Computed values

Task: estimate the r²SCAN result for tetragonal Mn2 S4 Zr1 (P4_122).
Answer: G 26.0 GPa, Young modulus 69.5 GPa, Poisson's ratio ν 0.33, ρ_calc 3.73 g/cm^3, bulk modulus B 70.0 GPa and universal anisotropy factor AU 0.59

Task: estimate the HSE06 result for wurtzite AlN (P63mc).
Answer: computed bandgap 5.65 eV
Experimentally, it has a band gap of 6.2 eV (2H, 300 K).

Q: What does r²SCAN give for orthorhombic Fe4 Ge2 Lu1 (Pnnm)?
A: The Vzz at the Lu nucleus is -8.97 ×10²¹ V/m², the asymmetry parameter η of the Lu EFG tensor is 0.41, the absolute value of eQV_zz/h at the lutetium nucleus is 757 MHz, the highest ν_NQR(Lu) is 159 MHz, the Vzz at the Ge nucleus is 2.33 ×10²¹ V/m² and the asymmetry parameter η of the Ge EFG tensor is 0.57.

Task: estimate the r²SCAN result for Sc3RuPt2Ga3 (P-62m).
Answer: D(EF) 0.54 per eV per atom

Q: What does r²SCAN give for Sr2Ca6Ni (Fm-3m)?
A: The Vzz at the Sr nucleus is 0.00 ×10²¹ V/m², the Vzz at the Ca nucleus is -1.64 ×10²¹ V/m², the asymmetry parameter η of the Ca EFG tensor is 0.00, the absolute value of eQV_zz/h at the calcium nucleus is 1.62 MHz, the highest ν_NQR(Ca) is 0.348 MHz and the Vzz at the Ni nucleus is 0.00 ×10²¹ V/m².

Q: What does r²SCAN+rVV10 give for monoclinic In2 S5 Sn2 (C2/m)?
A: The cell volume per atom is 25.2 Å³ per atom.

Task: estimate the r²SCAN+rVV10 result for hafnium (0001)/holmium (0001).
Answer: work of separation 3.02 J m⁻², shortest interatomic distance across the interface 3.04 Å and ΔΦ (film relative to the substrate) 1.28 eV

Q: What does r²SCAN+rVV10 give for Na2Te (Fm-3m)?
A: The mean Bader basin volume V_Bader of Na is 11.1 Å^3 and the mean Bader basin volume V_Bader of Te is 71.2 Å^3.

Q: What does r²SCAN+rVV10 give for C12H10N2O5Pb (Cc)?
A: The B/G is 2.76, the P-wave velocity VP is 3.50 km/s, the transverse speed of sound is 1.73 km/s, the average elastic wave velocity vm is 1.94 km/s, the Debye temperature θD is 263 K and the minimum lattice thermal conductivity κ_min is 0.80 W/(m K).

Task: estimate the HISS result for the point defect Fe_Nb (site 2 of 2) in triclinic Mo1 Nb2 S8 Ta1 (P1) (1 in 4).
Answer: total spin moment ms of the cell 4.985 Bohr magnetons and largest local magnetic moment (spin contribution) 3.498 Bohr magnetons

Q: What does r²SCAN give for rhombohedral magnesium hexafluorostannate (R-3)?
A: The average second-order on-site IFC of Mg atoms is 187 N/m, the average second-order on-site IFC of Sn atoms is 584 N/m and the average second-order on-site IFC of F atoms is 146 N/m.

Task: estimate the r²SCAN+rVV10 result for magnesium cyanamide (01-12)/molybdenum diselenide (0001).
Answer: work of separation 0.337 J m⁻², shortest interatomic distance across the interface 3.25 Å and interface dipole barrier -0.0170 eV